DFT results

At the MACE-MPA-0 (machine-learned potential) level, trigonal Ba₃Al₂SnO₉ [#164] shows a conventional cell volume of 196.8 Å³ and a number of formula units Z of 1.
According to r²SCAN+U+rVV10, Cs2WI2Cl4 [I4/mmm] has a cell volume V of 616.7 Å³, a number of formula units Z of 2 and a volume per atom of 34.26 Å³.
According to DFT-LDA, tetragonal ScZn₂Al [#123] has a unit cell volume of 62.49 Å³, a number of atoms in the cell of 4 and a volume per atom of 15.62 Å³.
According to DFT (PBE), trigonal InGaAlN₃ [#156] has a cell volume (Z = 1) of 76.58 Å³.
At the SevenNet-0 (machine-learned potential) level, rhombohedral BiAlO₃ [#160] shows a conventional cell volume (hexagonal axes) of 171.8 Å³ and a number of atoms in the cell of 15.
According to MACE-MPA-0 (machine-learned potential), orthorhombic TaVMn₂ [#65] has a cell volume (8 atoms) of 105.6 Å³.
At the r2SCAN meta-GGA level, orthorhombic SrSc₇Se₄S₄ [#47] shows a unit cell volume (16 atoms) of 320.2 Å³.
According to PET-OMat-S (machine-learned potential), VGeO4 [I41md] has a cell volume V (24 atoms) of 240.3 Å³.
At the r2SCAN meta-GGA level, YLuIn2Al4 [P4/mmm] shows a cell volume (8 atoms) of 162.9 Å³ and a volume per atom of 20.36 Å³.
According to HSE06+D3, K2LiCuTe2 [P-4m2] has a volume of the unit cell of 156.0 Å³ and a number of formula units Z of 1.
According to r²SCAN+rVV10, triclinic Hg₇Cd₈OsTe₈Se₈ [#1] has a unit cell volume (32 atoms) of 990.1 Å³.
At the DFT (PBEsol) level, tetragonal NbAg [#129] shows a unit cell volume of 69.40 Å³ and a number of formula units Z of 2.
At the HSE06 hybrid DFT level, tetragonal MoRh [#123] shows a cell volume of 28.46 Å³ and a number of atoms in the cell of 2.
At the PET-MAD-S 1.6 (machine-learned potential) level, A15 V3Ga [Pm-3n] shows a conventional cell volume of 108.0 Å³ and a number of formula units Z of 2.
According to r²SCAN+rVV10, HgPtTe2Cl2 [P3121] has a unit-cell volume of 488.2 Å³, a number of atoms in the cell of 18 and a volume per atom of 27.12 Å³.
At the SCAN level, orthorhombic Ba₃GeS₅ [#62] shows a volume of the unit cell (Z = 4) of 1003 Å³ and a volume per atom of 27.86 Å³.
At the PET-OMat-S (machine-learned potential) level, monoclinic Be₂Sn₂P₃Sb [#5] shows a volume of the unit cell of 352.0 Å³ and a number of formula units Z of 2.
According to EAM (force field), cubic Co₂AgAl [#225] has a unit cell volume (Z = 4) of 221.1 Å³.
According to DFT (PBE), tetragonal Al₂AsP [#115] has a volume of the unit cell of 88.83 Å³ and a number of formula units Z of 1.
According to r2SCAN meta-GGA, monoclinic BaHfAs₂O₈ [#12] has a cell volume of 380.1 Å³ and a number of atoms in the cell of 24.
At the DFT (PBEsol) level, C15 TaV₂ [#227] shows a cell volume (Z = 8) of 350.6 Å³ and a volume per atom of 14.61 Å³.
According to r2SCAN meta-GGA, rhombohedral Y₄Ni₂InB₆ [#166] has a unit-cell volume (hexagonal axes) of 561.6 Å³ and a number of formula units Z of 3.
At the DFT (PBE) level, tetragonal RbScF₄ [#127] shows a volume of the conventional unit cell of 214.2 Å³ and a number of atoms in the cell of 12.
According to DFT (PBEsol), rhombohedral AcTlSe₂ [#166] has a unit cell volume (hexagonal axes) of 394.8 Å³, a number of atoms in the cell of 12 and a volume per atom of 32.90 Å³.